First-principles data

La2VAgN (space group P4/mmm) by r²SCAN -> real permittivity ε′ at 633 nm -0.69, imaginary part of the dielectric constant at a wavelength of 633 nm 18
Zr4SbAs2P (space group P-6m2) by r²SCAN -> free-carrier plasma energy without interband screening 2.60 eV, unscreened plasma energy (minimum over polarisation directions) 1.92 eV, lowest plasmon energy 17.98 eV, −ε1/ε2 at 633 nm 0.18, solar absorptance of an opaque sample 45 %, luminous transmittance of a 10 nm thick film 32 %
Zr4CuP (space group P4/mcc, No. 124) by r²SCAN -> single-axis rms displacement u_rms (Zr, 0 K) 0.037 Å, single-axis rms displacement u_rms (Cu, 0 K) 0.043 Å, single-axis rms displacement u_rms (P, 0 K) 0.049 Å
Ti6NiBi2 (space group P31m, No. 157), neutral Ni self-interstitial, 27-atom supercell by HSE06 -> DOS near EF (about ±0.4 eV) 0.544 states/eV per atom
Rb2AgNbS4 (space group Fddd, No. 70), Rb-site Ba by r2SCAN+rVV10 with HSE06 band edges (remark: further charges may be stable) -> emission linewidth at 300 K for hole capture by the 0 charge state 0.32 eV
Cs2Cu2IrO6 (space group R-3m, No. 166) by r2SCAN+U -> density of states at the Fermi energy 0.34 per eV per atom
Ag2GeTeS2 (space group Imm2, No. 44) by r2SCAN+rVV10 -> bulk modulus B 56 GPa
HfNi4Si2 (space group P42/mnm), Ga substituting for Si, 1 in 8 by GGA-PBEsol -> DOS near EF (about ±0.4 eV) 0.749 states/eV per atom
Cu8Ge3 (space group C2/m, No. 12) by r²SCAN -> bulk modulus B 136 GPa
Co2Sb3 (space group R-3c) by r²SCAN -> Co local moment 0.37 μB
(1 0 0) Li2SrSnTe4 surface (space group I-42m, No. 121) by r2SCAN+rVV10 -> surface formation energy 0.37 J/m2
LiMgGaO3 (space group Imm2, No. 44) by GGA-PBEsol -> min. optical phonon freq. at Γ (imag. as negative) 217.0 cm-1, direction-averaged optical dielectric constant 3.717, κl,avg (300 K) 13.03 W/m·K, isotopically pure lattice thermal conductivity κ_pure at 300 K, averaged over x, y and z 13.16 W/m·K, directionally averaged long-wavelength refractive index 1.928